First-principles data

SrLuFe2O5 (space group P4/mmm) by r2SCAN+rVV10 → unit cell volume 106.8 Å³, number of atoms in the cell 9
Au2TaSe (space group R-3m) by DFT (r2SCAN) → cell volume V (hexagonal axes, Z = 3) 246.0 Å³
Zn3AlAs3 (space group P63mc) by r2SCAN+rVV10 → unit cell volume 289.9 Å³, number of atoms in the cell 14
NaLiSbNbO6 (space group R3) by DFT (PBE) → volume of the unit cell (hexagonal axes, Z = 3) 344.7 Å³
Ca2Al3As3S2 (space group Pmn21) by DFT (r2SCAN) → cell volume V 466.4 Å³, number of atoms in the cell 20
TlF-I (space group P4/nmm) by rev-vdW-DF2 → unit cell volume 87.48 Å³, number of formula units Z 2, volume per atom 21.87 Å³
TiV2TaC4 (space group P2/m) by PET-OMat-S (machine-learned potential) → unit cell volume 79.04 Å³, number of formula units Z 1, volume per atom 9.880 Å³
RaSr2SeBr4 (space group I4/mcm) by r2SCAN+rVV10 → cell volume 992.0 Å³, number of atoms in the cell 32, volume per atom 31.00 Å³
TlCoMnS3 (space group P21/m) by DFT (r2SCAN) → cell volume V 267.7 Å³, number of atoms in the cell 12, volume per atom 22.31 Å³
Hf4N2AsS (space group P-6m2) by DFT (PBEsol) → unit cell volume 116.0 Å³, number of atoms in the cell 8
Mo3ZrS6Te2 (space group Imm2) by r2SCAN+D3(BJ) → unit cell volume (24 atoms) 499.2 Å³, volume per atom 20.80 Å³
Sc3MgIr2 (space group P4/mmm) by DFT (r2SCAN) → unit cell volume (Z = 1) 116.3 Å³, volume per atom 19.39 Å³
SrSnF6 (space group Fm-3m) by DFT (r2SCAN) → volume of the unit cell (32 atoms) 671.2 Å³
La5BiSb4 (space group Immm) by r2SCAN+rVV10 → unit cell volume (20 atoms) 702.4 Å³, volume per atom 35.12 Å³
Ta3Nb2Rh (space group P4/mmm) by DFT (r2SCAN) → unit cell volume (Z = 1) 103.7 Å³
AlB3SbAs3 (space group Pm) by hybrid DFT (HSE06) → cell volume V (Z = 1) 134.7 Å³
GeSiC2 (space group P3m1) by DFT (LDA) → unit cell volume 85.99 Å³, number of formula units Z 2, volume per atom 10.75 Å³
Sn2S3Se (space group C2/m) by rev-vdW-DF2 → cell volume V 576.4 Å³, number of formula units Z 4, volume per atom 24.02 Å³
TaV6Sn2Ge4 (space group P6/mmm) by DFT (r2SCAN) → cell volume (13 atoms) 206.7 Å³
ZnSc8Ti9N18 (space group C2/m) by DFT (r2SCAN) → unit-cell volume (72 atoms) 738.0 Å³
CrS2 (space group R3m) by r2SCAN+rVV10 → volume of the unit cell (hexagonal axes) 152.1 Å³, number of formula units Z 3, volume per atom 16.90 Å³
RbAuF4 (space group I4/mcm) by DFT (r2SCAN) → unit cell volume (Z = 4) 455.0 Å³
Ba2LaAs2 (space group R-3m) by r2SCAN+rVV10 → unit cell volume (hexagonal axes) 628.6 Å³, number of atoms in the cell 15
CdZn3Se2Te2 (space group Pm) by BEEF-vdW → cell volume V 229.7 Å³, number of formula units Z 1
HfTa3N6 (space group P21/m) by DFT (r2SCAN) → cell volume V (20 atoms) 217.6 Å³
V2W3C5 (space group Amm2) by DFT (r2SCAN) → unit-cell volume 199.1 Å³, number of atoms in the cell 20, volume per atom 9.954 Å³
CsTbZnSe3 (space group Cmcm) by r2SCAN+rVV10 → unit cell volume 715.4 Å³, number of formula units Z 4, volume per atom 29.81 Å³
LaRuGe (space group P4/nmm) by r2SCAN+rVV10 → unit-cell volume 131.0 Å³, number of atoms in the cell 6
NbTaN2 (space group P-6m2) by DFT (r2SCAN) → cell volume V 43.37 Å³, number of formula units Z 1
PtS2 (space group P-3m1) by PBE+D3(BJ) → unit cell volume 51.75 Å³, number of formula units Z 1
NbF5 (space group Pmc21) by r2SCAN+rVV10 → unit cell volume (24 atoms) 390.7 Å³
YSn (space group Cmcm) by PET-MAD-S 1.6 (machine-learned potential) → unit cell volume (8 atoms) 221.3 Å³, volume per atom 27.67 Å³